1. GaSBr (space group Pca21): PBE cell volume V 376.7 Å³, number of formula units Z 4
2. Mg2ZnAs2 (space group P3m1): r²SCAN+rVV10 cell volume V (5 atoms) 98.70 Å³
3. Ga2AlPAs2 (space group Cm): PBEsol cell volume V 262.5 Å³, number of formula units Z 2
4. RbPbBiO3 (space group P21/m): r2SCAN cell volume V 247.1 Å³, number of atoms in the cell 12, volume per atom 20.59 Å³
5. CrGeTe3 (space group R-3): PBE cell volume V (hexagonal axes) 941.7 Å³, number of atoms in the cell 30
6. PdTe5 (space group C2/m): r2SCAN (remark: doubtful: it relaxed to a cell whose proportions differ from the given one's by over 8%) cell volume V (12 atoms) 358.5 Å³
7. InTiNbN4 (space group Ima2): PBEsol cell volume V (28 atoms) 340.5 Å³
8. Cu2(AsO4)Cl (space group P21/m): r2SCAN cell volume V (16 atoms) 224.8 Å³, volume per atom 14.05 Å³
9. Ti4Fe (space group I4/m): MACE-MPA-0 (machine-learned potential) cell volume V 152.8 Å³, number of atoms in the cell 10
10. PbNi2F6 (space group P-31m): r2SCAN cell volume V (9 atoms) 126.6 Å³, volume per atom 14.07 Å³
11. CaZn2GaAl (space group F222): LDA cell volume V 357.3 Å³, number of formula units Z 4, volume per atom 17.87 Å³
12. Cd4Nb2O9 (space group P-3c1): r2SCAN cell volume V (Z = 2) 390.0 Å³
13. Ho6ScSe8 (space group Fm-3m): r2SCAN cell volume V (60 atoms) 1457 Å³
14. Ni2Ir2Pt (space group I4/mmm): PBEsol cell volume V 128.4 Å³, number of formula units Z 2
15. Na10In2Se7S (space group Pm): vdW-DF-cx cell volume V (20 atoms) 526.6 Å³
16. BaCa2NTe (space group P4/mmm): PBEsol cell volume V 130.7 Å³, number of atoms in the cell 5, volume per atom 26.14 Å³